Calculated properties

Sr₃B₂O₆ (R3̄c, #167), temperature: 300 by Boltzmann equation in PET-MAD, on a structure that the potential relaxed and DFT didn't -> orientationally averaged κph at T = 300 K from the BTE with MLIP force constants 1.15 W/mK, highest principal lattice thermal conductivity at 300 K from the Peierls–Boltzmann equation with a machine-learned force field 1.21 W/mK, phonon thermal conductivity κph in the direction where it is lowest, from the Boltzmann equation with an ML potential at 300 K 1.02 W/mK, MLIP-based Boltzmann-transport lattice thermal conductivity anisotropy (highest/lowest direction) at 300 K 1.19, direction-averaged LTC in the isotopically pure limit at 300 K (MLP-based phonon BTE) 1.20 W/mK, mean frequency-normalised phonon linewidth at 300 K from MLIP-based Boltzmann transport 6.02 %